Computed values

crystal & space group & method & remark & result \\
\hline
P2$_1$/m Ta$_2$Se$_3$(10$\bar{1}$)/Pca2$_1$ HfO$_2$(100), fit 2 & - & r2SCAN+rVV10 & - & d$_{min}$ (film–substrate) 2.95 angstrom; interfacial dipole shift -0.298 eV \\
Hg$_2$Te$_3$Zn & Cmc2$_1$ & DFT-r2SCAN & doubtful: the gap is so narrow that the bands may be inverted & orientationally averaged effective hole mass (harmonic average) 0.061 m_e \\
GeMg$_2$N$_4$Si & Pmn2$_1$ & DFT-r2SCAN & signs depend on the cell's orientation & r33 Pockels coefficient -0.95 pm/V; r13 Pockels coefficient 0.86 pm/V; r51 Pockels coefficient 0.66 pm/V; r23 Pockels coefficient 0.43 pm/V; r42 Pockels coefficient 0.14 pm/V \\
BiInS$_2$ & P2$_1$/m & r2SCAN+rVV10 & - & elastic modulus c$_{44}$ 20.6 GPa; elastic modulus c$_{55}$ 17.4 GPa; elastic modulus c$_{66}$ 21.2 GPa; elastic modulus c$_{15}$ -10.1 GPa; elastic modulus c$_{25}$ 3.0 GPa; elastic modulus c$_{35}$ -7.5 GPa \\
Ga$_3$Sr$_6$Zn & P2$_1$/m & DFT-r2SCAN & - & worst-axis resistivity scaling figure of merit ρ$_0$ × λ 101 ×10⁻¹⁶ Ω m² \\
BiO$_6$VZn$_2$ & P$\bar{1}$ & r2SCAN with HSE06 band edges & only lower bounds & p-type doping limit above the VBM 1.26 eV; n-type pinning energy below the conduction band minimum 0.52 eV \\
Ga$_2$Se$_2$Te$_2$Zn & C2 & r2SCAN+rVV10 & - & elastic modulus c$_{46}$ 0.1 GPa \\
Ag2CuSiSe4 & I-42m & DFT-HSE06 & - & density of states within about 0.2 eV of the Fermi energy 0.536 states/eV per atom \\
Ca$_4$Ga$_5$Sc & P4/mmm & DFT-r2SCAN & - & real part of the relative permittivity at 633 nm -6.1; imaginary dielectric function ε$_2$(633 nm) 17 \\
Cl$_4$HNi & P$\bar{1}$ & r2SCAN+U+rVV10 & - & Bader partial charge averaged over Ni sites 1.16 e; Bader partial charge averaged over H sites 0.36 e; Bader partial charge averaged over Cl sites -0.38 e \\
Rh2PdGa2 & P4/mbm & DFT-r2SCAN & - & Rh 4d orbital occupancy per atom 8.4; E$_F$-referenced center of mass of the occupied Rh 4d partial DOS -2.42 eV; Pd 4d orbital occupancy per atom 9.3; E$_F$-referenced center of mass of the occupied Pd 4d partial DOS -2.45 eV; Ga 4s orbital occupancy per atom 1.0; E$_F$-referenced center of mass of the occupied Ga 4s partial DOS -7.35 eV \\
Cu$_5$In & Cmmm & DFT-r2SCAN & - & absorption cross section per unit volume of a small sphere in water from 400 to 700 nm 27 μm²/μm³; absorption cross section per unit volume of a small sphere in water from 700 to 1350 nm 0.68 μm²/μm³ \\